First-principles data

Q: What does DFT (PBEsol) give for PtRu3 [Imm2]?
A: The unit cell volume (Z = 2) is 109.9 Å³ and the volume per atom is 13.73 Å³.

Q: What does DFT (PBE) give for MoNbSi6W [Fmm2]?
A: The unit cell volume (36 atoms) is 503.5 Å³.

Task: estimate the DFT (PBEsol) result for MnTe [I-4m2].
Answer: unit cell volume 115.7 Å³ and number of atoms in the cell 4

Q: What does DFT (PBE) give for Cu2IrO6Os [R-3]?
A: The unit cell volume (hexagonal axes) is 320.6 Å³ and the number of atoms in the cell is 30.

Task: estimate the DFT (PBEsol) result for TiCuAl4 [I4/mmm].
Answer: unit cell volume (12 atoms) 218.6 Å³

Q: What does DFT (r2SCAN) give for O2Sc2Sn [I4/mmm]?
A: The unit cell volume (10 atoms) is 170.8 Å³ and the volume per atom is 17.08 Å³.

Task: estimate the DFT (r2SCAN) result for Nb4Mn2Be5Si [Amm2].
Answer: unit cell volume (24 atoms) 304.3 Å³

Task: estimate the r2SCAN-L result for Na4Be4AsP3 [I4mm].
Answer: unit cell volume 381.2 Å³ and number of formula units Z 2

Task: estimate the r2SCAN+rVV10 result for CCo3Ta8 [P422].
Answer: unit cell volume (Z = 1) 175.5 Å³

Q: What does revPBE give for Li2PdAl [F-43m]?
A: The unit cell volume (Z = 4) is 233.1 Å³ and the volume per atom is 14.57 Å³.

Task: estimate the hybrid DFT (HSE06) result for HKTe [P1].
Answer: unit cell volume (Z = 2) 179.0 Å³

Task: estimate the r2SCANh result for Cd2SnSiP4 [I-4].
Answer: unit cell volume 370.9 Å³ and number of formula units Z 2